Simulation summary

RuCdBa₃O₆ in No. 167
functional: r²SCAN
cell volume V (hexagonal axes): 1065 Å³
number of formula units Z: 6

LiSbS₂ in No. 62
functional: rev-vdW-DF2
remark: doubtful: two programs disagree under rev-vdW-DF2
cell volume V: 351.7 Å³
number of formula units Z: 4

Er2GeS in R-3m
functional: r²SCAN
cell volume V (hexagonal axes, 12 atoms): 271.6 Å³

CuMg₄La in No. 189
functional: r²SCAN
cell volume V: 419.0 Å³
number of formula units Z: 3

Co₈FeSe₃S₅ in No. 107
functional: PBEsol
cell volume V: 476.7 Å³
number of atoms in the cell: 34

AtF₃ in No. 63
functional: PET-MAD-S 1.6+D3(BJ) (machine-learned potential)
remark: doubtful: it relaxed to a cell whose proportions differ from the given one's by over 8%
cell volume V (16 atoms): 265.0 Å³
volume per atom: 16.56 Å³

MgCaSe₂ in No. 63
functional: r²SCAN
cell volume V: 407.9 Å³
number of formula units Z: 4

NiPt₆Gd₃C₂ in No. 194
functional: PBE+U
cell volume V (24 atoms): 392.2 Å³
volume per atom: 16.34 Å³

WNbO₅ in No. 129
functional: CHGNet 0.3.0 (machine-learned potential)
cell volume V (14 atoms): 210.8 Å³

SnAuSb₂ in No. 65
functional: HISS
cell volume V: 203.2 Å³
number of formula units Z: 2

HfSn2O6 in I4/mmm
functional: MACE-MPA-0+D3(BJ) (machine-learned potential)
cell volume V (Z = 2): 194.8 Å³

TaLaO₄ in No. 125
functional: MACE-MPA-0+D3(BJ) (machine-learned potential)
cell volume V: 165.7 Å³
number of atoms in the cell: 12
volume per atom: 13.81 Å³